Computed values

At the LDA level, BiCdInMg (space group Pmmm) (-0.8% uniaxial strain along [001]) shows an atomic volume of 24.0 Å3/atom. At the HSE level, CdSe3TeZn3 (space group Pmm2) (+1.2% uniaxial strain along [010]) (remark: without LO-TO splitting) shows a highest-frequency Γ mode without LO–TO splitting of 219 cm⁻¹. According to r²SCAN, Ba7Rh2Ag2 (space group P-1) (remark: metallic, and in good metals electrons carry most of the heat) has a bulk-to-shear modulus ratio of 2.84, a longitudinal elastic wave velocity (vl) of 2.21 km s⁻¹, a transverse speed of sound of 1.08 km s⁻¹, an average acoustic velocity of 1.22 km s⁻¹, a characteristic Debye temperature Θ of 107 K and a minimum lattice thermal conductivity κ_min of 0.21 W/(m·K). According to r²SCAN, Ga7Sr (space group C2/m) has an average Bader charge of Sr of 1.42 e and an average Bader charge of Ga of -0.20 e.